PtIrRh2 [Pmmm, no. 47] / r2SCAN / imaginary part of the interband dielectric function at 0.5 eV 319 / imaginary part of the interband dielectric function at 0.75 eV 126 / imaginary part of the interband dielectric function at 1 eV 71 / imaginary part of the interband dielectric function at 1.25 eV 54 / imaginary part of the interband dielectric function at 1.5 eV 43 / imaginary part of the interband dielectric function at 2 eV 30
Al3Mo [Immm, no. 71] / r2SCAN / imaginary part of the interband dielectric function at 3 eV 25 / imaginary part of the interband dielectric function at 5 eV 17
Zn4Rh3MgSr2 [P-4m2, no. 115] / r2SCAN / imaginary part of the interband dielectric function at 0.5 eV 96 / imaginary part of the interband dielectric function at 0.75 eV 62 / imaginary part of the interband dielectric function at 1 eV 33 / imaginary part of the interband dielectric function at 1.25 eV 23 / imaginary part of the interband dielectric function at 1.5 eV 22 / imaginary part of the interband dielectric function at 2 eV 16
Mo6W3V2Nb [Cmmm, no. 65] / r2SCAN / imaginary part of the interband dielectric function at 0.5 eV 64 / imaginary part of the interband dielectric function at 0.75 eV 42 / imaginary part of the interband dielectric function at 1 eV 38 / imaginary part of the interband dielectric function at 1.25 eV 37 / imaginary part of the interband dielectric function at 1.5 eV 34 / imaginary part of the interband dielectric function at 2 eV 26